First-principles data

BaRhBiAs (barium rhodium bismuth arsenide) (P4/nmm) by r2SCAN+rVV10 => As quadrupolar coupling constant C$_{Q}$ (absolute value) 21.2 MHz, highest nuclear quadrupole resonance frequency of arsenic 10.6 MHz
In(SeH)Se (Pc) by r2SCAN+rVV10 => H quadrupolar coupling constant C$_{Q}$ (absolute value) 0.107 MHz, highest nuclear quadrupole resonance frequency of hydrogen 0.083 MHz
InGaCl$_{3}$ (indium gallium chloride) (P2$_{1}$/c) by r2SCAN+rVV10 => Ga quadrupolar coupling constant C$_{Q}$ (absolute value) 40.1 MHz, highest nuclear quadrupole resonance frequency of gallium 20.2 MHz
Rb$_{2}$La$_{2}$PaS$_{6}$ (rubidium lanthanum protactinium sulfide) (C2/m) by r2SCAN+rVV10 => La quadrupolar coupling constant C$_{Q}$ (absolute value) 40.3 MHz, highest nuclear quadrupole resonance frequency of lanthanum 8.64 MHz
HfTaIr (Pmmn) by DFT-r2SCAN => Ta quadrupolar coupling constant C$_{Q}$ (absolute value) 1003 MHz, highest nuclear quadrupole resonance frequency of tantalum 214 MHz
titanium(IV) sulfide (R$\bar{3}$m) by r2SCAN+rVV10 => S quadrupolar coupling constant C$_{Q}$ (absolute value) 2.23 MHz, highest nuclear quadrupole resonance frequency of sulfur 1.11 MHz
SrNiPdGe2 (I-4m2) by DFT-r2SCAN => Ni quadrupolar coupling constant C$_{Q}$ (absolute value) 0.419 MHz, highest nuclear quadrupole resonance frequency of nickel 0.209 MHz, Pd-site V$_{zz}$ 2.91 ×10²¹ V/m², electric field gradient asymmetry η at the palladium nucleus 0.00, Pd quadrupolar coupling constant C$_{Q}$ (absolute value) 46.4 MHz, highest nuclear quadrupole resonance frequency of palladium 13.9 MHz
La$_{2}$Bi$_{2}$O$_{7}$ (lanthanum bismuth oxide) (Fd$\bar{3}$m) by DFT-r2SCAN => Bi quadrupolar coupling constant C$_{Q}$ (absolute value) 193 MHz, highest nuclear quadrupole resonance frequency of bismuth 32.2 MHz
CeUVO$_{6}$ (cerium uranium vanadium oxide) (P$\bar{3}$1c) by r2SCAN+U => O quadrupolar coupling constant C$_{Q}$ (absolute value) 1.48 MHz, highest nuclear quadrupole resonance frequency of oxygen 0.412 MHz
CaIr$_{6}$Ge$_{3}$Si (P$\bar{6}$m2) by DFT-r2SCAN => Ge quadrupolar coupling constant C$_{Q}$ (absolute value) 33.3 MHz, highest nuclear quadrupole resonance frequency of germanium 5.13 MHz, electric field gradient asymmetry η at the silicon nucleus 0.00
RbNbOCl$_{4}$ (C2) by r2SCAN+rVV10 => Nb quadrupolar coupling constant C$_{Q}$ (absolute value) 76.5 MHz, highest nuclear quadrupole resonance frequency of niobium 12.7 MHz, O-site V$_{zz}$ -1.64 ×10²¹ V/m², electric field gradient asymmetry η at the oxygen nucleus 0.40, O quadrupolar coupling constant C$_{Q}$ (absolute value) 1.01 MHz, highest nuclear quadrupole resonance frequency of oxygen 0.295 MHz
intermetallic Ti$_{2}$MoRu (P4/mmm) by DFT-r2SCAN => Mo quadrupolar coupling constant C$_{Q}$ (absolute value) 1.26 MHz, highest nuclear quadrupole resonance frequency of molybdenum 0.377 MHz, Ru-site V$_{zz}$ -2.73 ×10²¹ V/m², electric field gradient asymmetry η at the ruthenium nucleus 0.00, Ru quadrupolar coupling constant C$_{Q}$ (absolute value) 30.4 MHz, highest nuclear quadrupole resonance frequency of ruthenium 9.12 MHz
BaBe$_{2}$(PO$_{4}$)$_{2}$ (P$\bar{3}$m1) by DFT-r2SCAN => Be quadrupolar coupling constant C$_{Q}$ (absolute value) 0.010 MHz, highest nuclear quadrupole resonance frequency of beryllium 0.005 MHz, P-site V$_{zz}$ -0.59 ×10²¹ V/m², electric field gradient asymmetry η at the phosphorus nucleus 0.00
YbTiSbO$_{6}$ (P312) by DFT-r2SCAN => Sb quadrupolar coupling constant C$_{Q}$ (absolute value) 37.7 MHz, highest nuclear quadrupole resonance frequency of antimony 11.3 MHz, O-site V$_{zz}$ 6.45 ×10²¹ V/m², electric field gradient asymmetry η at the oxygen nucleus 0.62, O quadrupolar coupling constant C$_{Q}$ (absolute value) 3.99 MHz, highest nuclear quadrupole resonance frequency of oxygen 1.13 MHz
intermetallic LaMg$_{4}$ (I4/m) by DFT-r2SCAN => Mg quadrupolar coupling constant C$_{Q}$ (absolute value) 1.58 MHz, highest nuclear quadrupole resonance frequency of magnesium 0.446 MHz
triclinic MnH2Br4 (P-1) by r2SCAN+U+rVV10 => H quadrupolar coupling constant C$_{Q}$ (absolute value) 0.101 MHz, highest nuclear quadrupole resonance frequency of hydrogen 0.077 MHz
intermetallic ScCo$_{4}$Zn$_{8}$ (I4/mmm) by DFT-r2SCAN => Co quadrupolar coupling constant C$_{Q}$ (absolute value) 21.0 MHz, highest nuclear quadrupole resonance frequency of cobalt 4.48 MHz
intermetallic HfPd$_{8}$In$_{2}$ (C2/m) by DFT-r2SCAN => In quadrupolar coupling constant C$_{Q}$ (absolute value) 87.6 MHz, highest nuclear quadrupole resonance frequency of indium 14.5 MHz
Li$_{2}$BaPH (Cmcm) by DFT-r2SCAN => Ba quadrupolar coupling constant C$_{Q}$ (absolute value) 89.3 MHz, highest nuclear quadrupole resonance frequency of barium 47.4 MHz, P-site V$_{zz}$ 2.26 ×10²¹ V/m², electric field gradient asymmetry η at the phosphorus nucleus 0.33, H-site V$_{zz}$ 0.108 ×10²¹ V/m², electric field gradient asymmetry η at the hydrogen nucleus 0.50
BaGaSbO$_{5}$ (C2/c) by DFT-r2SCAN => Ga quadrupolar coupling constant C$_{Q}$ (absolute value) 7.94 MHz, highest nuclear quadrupole resonance frequency of gallium 4.33 MHz, Sb-site V$_{zz}$ 5.73 ×10²¹ V/m², electric field gradient asymmetry η at the antimony nucleus 0.30, Sb quadrupolar coupling constant C$_{Q}$ (absolute value) 75.2 MHz, highest nuclear quadrupole resonance frequency of antimony 22.2 MHz
intermetallic Hf$_{2}$ZrMn (Cmcm) by DFT-r2SCAN => Zr quadrupolar coupling constant C$_{Q}$ (absolute value) 14.3 MHz, highest nuclear quadrupole resonance frequency of zirconium 3.91 MHz, Mn-site V$_{zz}$ 5.97 ×10²¹ V/m², electric field gradient asymmetry η at the manganese nucleus 0.08, Mn quadrupolar coupling constant C$_{Q}$ (absolute value) 47.6 MHz, highest nuclear quadrupole resonance frequency of manganese 14.3 MHz
CaZn$_{2}$AlSi (calcium zinc aluminum silicide) (I$\bar{4}$m2) by DFT-r2SCAN => Zn quadrupolar coupling constant C$_{Q}$ (absolute value) 12.5 MHz, highest nuclear quadrupole resonance frequency of zinc 3.56 MHz, Al-site V$_{zz}$ -2.74 ×10²¹ V/m², electric field gradient asymmetry η at the aluminum nucleus 0.00, Al quadrupolar coupling constant C$_{Q}$ (absolute value) 9.72 MHz, highest nuclear quadrupole resonance frequency of aluminum 2.92 MHz
BaCu2In (R-3m) by DFT-r2SCAN => Cu quadrupolar coupling constant C$_{Q}$ (absolute value) 32.4 MHz, highest nuclear quadrupole resonance frequency of copper 16.2 MHz, In-site V$_{zz}$ 13.0 ×10²¹ V/m², electric field gradient asymmetry η at the indium nucleus 0.00, In quadrupolar coupling constant C$_{Q}$ (absolute value) 243 MHz, highest nuclear quadrupole resonance frequency of indium 40.5 MHz
ThTiSi$_{3}$ (thorium titanium silicide) (P6$_{3}$/mmc) by DFT-r2SCAN => Ti quadrupolar coupling constant C$_{Q}$ (absolute value) 16.3 MHz, highest nuclear quadrupole resonance frequency of titanium 3.49 MHz, Si-site V$_{zz}$ 1.06 ×10²¹ V/m², electric field gradient asymmetry η at the silicon nucleus 0.03
BaPtNpO$_{6}$ (barium platinum neptunium oxide) (P312) by DFT-r2SCAN => O quadrupolar coupling constant C$_{Q}$ (absolute value) 6.66 MHz, highest nuclear quadrupole resonance frequency of oxygen 1.94 MHz
Sr$_{2}$GdRuO$_{6}$ (strontium gadolinium ruthenium oxide) (I4/m) by DFT-r2SCAN => Gd quadrupolar coupling constant C$_{Q}$ (absolute value) 13.0 MHz, highest nuclear quadrupole resonance frequency of gadolinium 6.51 MHz, Ru-site V$_{zz}$ 1.51 ×10²¹ V/m², electric field gradient asymmetry η at the ruthenium nucleus 0.00, Ru quadrupolar coupling constant C$_{Q}$ (absolute value) 16.8 MHz, highest nuclear quadrupole resonance frequency of ruthenium 5.03 MHz
RaPaO2N (P4/mmm) by DFT-r2SCAN => O quadrupolar coupling constant C$_{Q}$ (absolute value) 1.23 MHz, highest nuclear quadrupole resonance frequency of oxygen 0.359 MHz, N-site V$_{zz}$ -2.51 ×10²¹ V/m², electric field gradient asymmetry η at the nitrogen nucleus 0.00, N quadrupolar coupling constant C$_{Q}$ (absolute value) 1.24 MHz, highest nuclear quadrupole resonance frequency of nitrogen 0.931 MHz
Co$_{2}$TaTe$_{6}$ (cobalt tantalum telluride) (C2/m) by r2SCAN+rVV10 => Ta quadrupolar coupling constant C$_{Q}$ (absolute value) 1606 MHz, highest nuclear quadrupole resonance frequency of tantalum 344 MHz
intermetallic BaMgAu$_{2}$Ga (I$\bar{4}$m2) by DFT-r2SCAN => Mg quadrupolar coupling constant C$_{Q}$ (absolute value) 1.76 MHz, highest nuclear quadrupole resonance frequency of magnesium 0.527 MHz, Ga-site V$_{zz}$ -2.04 ×10²¹ V/m², electric field gradient asymmetry η at the gallium nucleus 0.00, Ga quadrupolar coupling constant C$_{Q}$ (absolute value) 8.43 MHz, highest nuclear quadrupole resonance frequency of gallium 4.21 MHz
intermetallic BaEuAg$_{2}$ (Pmn2$_{1}$) by DFT-r2SCAN => Eu quadrupolar coupling constant C$_{Q}$ (absolute value) 151 MHz, highest nuclear quadrupole resonance frequency of europium 43.5 MHz
EuCoOSe (P6$_{3}$mc) by DFT-r2SCAN => O quadrupolar coupling constant C$_{Q}$ (absolute value) 1.90 MHz, highest nuclear quadrupole resonance frequency of oxygen 0.569 MHz, Se-site V$_{zz}$ -1.90 ×10²¹ V/m², electric field gradient asymmetry η at the selenium nucleus 0.00
Ga2TaNb2S6 (R32) by r2SCAN+rVV10 => Ta quadrupolar coupling constant C$_{Q}$ (absolute value) 901 MHz, highest nuclear quadrupole resonance frequency of tantalum 193 MHz, Nb-site V$_{zz}$ -2.15 ×10²¹ V/m², electric field gradient asymmetry η at the niobium nucleus 0.00, Nb quadrupolar coupling constant C$_{Q}$ (absolute value) 16.6 MHz, highest nuclear quadrupole resonance frequency of niobium 2.77 MHz